- Ti₃Co₃BeB₂ (space group P6̄2m, No. 189): r²SCAN volume of the conventional unit cell 94.59 Å³, number of atoms in the cell 9
- C₁₈H₁₄BrN₃O₂ (space group P1̄, No. 2): r²SCAN+rVV10 volume of the conventional unit cell (76 atoms) 744.0 Å³
- Hf12Re3Ir49 (space group I4/mmm): r²SCAN volume of the conventional unit cell (Z = 2) 1926 Å³, volume per atom 15.05 Å³
- Ti5NbIn6 (space group Immm): r²SCAN volume of the conventional unit cell (Z = 2) 460.3 Å³, volume per atom 19.18 Å³
- Ni2VSe4 (space group C2/m): r²SCAN+rVV10 volume of the conventional unit cell (Z = 2) 247.2 Å³
- ZrIrGa5 (space group P4/mmm): PBEsol volume of the conventional unit cell 117.6 Å³, number of formula units Z 1, volume per atom 16.79 Å³
- CoRhBr₆ (space group R3̄, No. 148): PBEsol volume of the conventional unit cell (hexagonal axes) 548.6 Å³, number of formula units Z 3
- YAgO₂ (space group P6₃/mmc, No. 194): PBEsol volume of the conventional unit cell (8 atoms) 129.1 Å³
- GaBi (gallium bismide) (space group Fm3̄m, No. 225): r²SCAN+rVV10 volume of the conventional unit cell (Z = 4) 205.2 Å³
- Y₅Au₄Al (space group P4/mmm, No. 123): PET-OMat-S (machine-learned potential) volume of the conventional unit cell 234.2 Å³, number of atoms in the cell 10
- Ba₂PbZr₃O₉ (space group C2, No. 5): PBEsol volume of the conventional unit cell 437.8 Å³, number of atoms in the cell 30
- epsilon-FeSi (space group P213): PBEsol volume of the conventional unit cell 85.39 Å³, number of atoms in the cell 8
- HfTa₃ (space group Cmmm, No. 65): PET-MAD-S 1.6 (machine-learned potential) volume of the conventional unit cell 152.0 Å³, number of formula units Z 2
- Ga5AlN4As2 (space group P3m1): PBEsol volume of the conventional unit cell (12 atoms) 173.6 Å³
- Ti₂SnB₂ (space group P6̄m2, No. 187): PBE volume of the conventional unit cell 64.70 Å³, number of formula units Z 1
- CsCl-type YCu: AM05 volume of the conventional unit cell (2 atoms) 39.81 Å³